{"formula": "AcNaSe2", "sg": "No. 166", "xc": "hybrid DFT (HSE06)", "calculated bandgap [eV]": 3.06}
{"formula": "Bi3Sc5", "sg": "No. 62", "xc": "DFT (r2SCAN)", "calculated bandgap [eV]": 0.00}